Within r2SCAN+rVV10, amorphous Al95Ta5 oxide (remark: a learned potential made the glass) is found to have a density of 3.54 g/cm³.

When Ca3Al2O6 (Pa-3) is measured, the density is 3.04 g/cm³ (293 K). Within r2SCAN, tricalcium aluminate (#139) is found to have a density of 3.56 g/cm³, an energy above competing phases of 42 meV/atom and a cohesive energy of 6.02 eV/atom.

Within r2SCAN, the titanium indium germanide TiIn2Ge (#63) is found to have a density of 6.67 g/cm³, an energy above competing phases of 220 meV/atom, a cohesive energy of 3.45 eV/atom and a states at Fermi level of 0.59 per eV per atom.

amorphous Ge43As17Se40 was studied in r2SCAN+rVV10 (remark: a learned potential made the glass), where its density equals 4.718 g/cm³, its Young's modulus equals 31.3 GPa, its mean coordination equals 3.03, its mean bond length equals 2.461 Å and its formation energy equals -0.0681 eV/atom.

Mn2GaB2 (Cmmm) was studied in r2SCAN, where its density equals 6.72 g/cm³, its energy above competing phases equals 89 meV/atom, its cohesive energy equals 4.62 eV/atom and its states at Fermi level equals 0.29 per eV per atom.

Experiment gives CdTiO3 (orthorhombic, Pnma) a density of 6.5 g/cm³ (298 K). Within r2SCAN, ferroelectric perovskite cadmium titanate (#33) is found to have a density of 6.27 g/cm³, an energy above competing phases of 26 meV/atom and a cohesive energy of 5.38 eV/atom.

Within HSE06+D3, ordered Al1.5In0.5Se5 (#1) is found to have a density of 4.390 g/cm³, a mean distance to the nearest neighbour of 2.396 Å, a lattice constant a of 3.902 Å, a lattice constant b of 7.798 Å, a lattice constant c of 12.65 Å and a mean distance from In to its 4 nearest neighbours of 2.599 Å.

Within r2SCAN, Ba2Sr5CaRh (I4mm) is found to have a density of 3.13 g/cm³.

RaLaYSnOS (#129) was studied in r2SCAN+rVV10, where its density equals 6.20 g/cm³, its cohesive energy equals 5.47 eV/atom and its states at Fermi level equals 0.084 per eV per atom.

Fr2TeCl6 (#225) (+1.6% biaxial strain in the (110) plane) was studied in HSE06, where its density equals 3.979 g/cm³, its mean distance to the nearest neighbour equals 2.824 Å, its shortest distance from Te to its first shell of neighbours equals 2.540 Å and its longest distance from Te to its first shell of neighbours equals 2.544 Å.

Within r2SCANh, CrCd4In7Sn4As16 (#82) is found to have a density of 5.56 g/cm³ and an energy above competing phases of 41 meV/atom.

Within r2SCAN+rVV10, the strontium copper germanide Sr3CuGe2 (#62) is found to have a density of 4.57 g/cm³, an energy above competing phases of 56 meV/atom, a cohesive energy of 3.54 eV/atom and a states at Fermi level of 0.57 per eV per atom.